Simulation summary

Within r2SCAN+D3(BJ), Pt₃ZrTeSe₇ (P3m1) is found to have a unit cell volume (12 atoms) of 273.4 Å³.